MgPtSe₂ (Immm) by r²SCAN+rVV10 => C44 11.5 GPa, C55 25.0 GPa, C66 20.8 GPa
SrLaIn₄ (F4̄3m) by DFT (r2SCAN) => CIELAB lightness L* 79, a* (CIELAB colour) 1, CIELAB b* (+ yellow, − blue) -4, C* 4
AuIn₄S₃ (Pmmn) by r²SCAN+rVV10 => calculated band gap with SOC 0.00 eV
CeCoSb₂ (P4/nmm), (110) plane strained biaxially by +0.8% by DFT (PBEsol) => cell length a 4.323 Å, length of lattice vector c 9.436 Å, ρ 8.334 g/cc, average nearest-neighbour interatomic distance 2.805 Å, minimum first-shell distance around Co 2.550 Å, first-shell Co bond distance (max.) 2.550 Å
Cu₃Ga₂(SeO₃)₆ (P2₁/c) by r²SCAN+U => calculated smallest direct band-gap energy E_g,dir 1.86 eV
SrRhPd₂B (P4/mmm) by DFT (r2SCAN) => NN Rh–B separation 2.10 Å, NN Pd–B separation 2.18 Å, NN Sr–Pd separation 3.03 Å
HfPtGa₂ (Cmcm) by DFT (r2SCAN) => real part of the dielectric function at 633 nm 2.0, ε″(633 nm) 22
AlSiP (P3m1), electrons by HSE06 with spin–orbit coupling => S at carrier concentration 1e+18 cm⁻³ and T = 300 K -490 μV K⁻¹, S at carrier concentration 1e+19 cm⁻³ and T = 300 K -294 μV K⁻¹, S at carrier concentration 1e+20 cm⁻³ and T = 300 K -121 μV K⁻¹, S at carrier concentration 1e+21 cm⁻³ and T = 300 K -38 μV K⁻¹